r²SCAN + SOC gives Nb3HfO6 in R-3, no. 148 (remark: The undoped crystal's own electrons and holes change the coefficient by 10 μV/K or more up to 10¹⁸ per cm³ at 900 K, and the second set's often at heavier doping and lower temperature too. Those values hang on the gap, and on giving electrons and holes the same relaxation time. r2SCAN usually makes a gap too narrow. HSE06 gives these bands a gap of 2.00 eV) an undoped electrical conductivity over relaxation time along the a axis at 900 K of 0.0043 ×10¹⁸ per Ω m s and an undoped electrical conductivity over relaxation time along the c axis at 900 K of 0.0025 ×10¹⁸ per Ω m s.
HSE06 + SOC predicts that BaTe2 in Pnma has an undoped electrical conductivity over relaxation time at 600 K of 0.0076 ×10¹⁸ per Ω m s and an undoped electrical conductivity over relaxation time at 900 K of 0.14 ×10¹⁸ per Ω m s.
r²SCAN + SOC gives β-SrSi2 in I41/amd (remark: The undoped crystal's own electrons and holes change the coefficient by 10 μV/K or more up to 10²¹ per cm³ at 300 K, up to 10²¹ at 600 K and up to 10²¹ at 900 K, and the second set's often at heavier doping and lower temperature too. Those values, of which some even have their sign reversed, hang on the overlap, and on giving electrons and holes the same relaxation time. r2SCAN can close a real gap. HSE06 gives these bands no gap) an undoped electrical conductivity over relaxation time at 300 K of 270 ×10¹⁸ per Ω m s, an undoped electrical conductivity over relaxation time at 600 K of 270 ×10¹⁸ per Ω m s and an undoped electrical conductivity over relaxation time at 900 K of 270 ×10¹⁸ per Ω m s.
r²SCAN + SOC predicts that ZnCd2MgTe4 in I-4, no. 82 has an undoped electrical conductivity over relaxation time along the a axis at 900 K of 0.00034 ×10¹⁸ per Ω m s and an undoped electrical conductivity over relaxation time along the c axis at 900 K of 0.00033 ×10¹⁸ per Ω m s.